First-principles data

DFT-r2SCAN run on Zn5SeTe4 in I-4, no. 82 finished: unit cell volume = 545.9 Å³, number of atoms in the cell = 20, volume per atom = 27.30 Å³
optB86b-vdW run on SnSiP in P-3m1, no. 164 finished: unit cell volume (Z = 4) = 272.2 Å³, volume per atom = 22.68 Å³